DFT results

[r²SCAN+rVV10 with HSE06 band edges] Hg2BeTe3 (Cmc2_1), mercury-site cobalt (Co(Hg)), growth conditions most conducive to defect formation: formation energy at the VBM for charge state 0 = 0.44 eV, formation energy at the VBM for charge state -1 = 1.34 eV
[r²SCAN] Ca3NbO6 (P2_1/c): average Bader charge of Ca = 1.59 e, average Bader charge of Nb = 2.86 e, average Bader charge of O = -1.27 e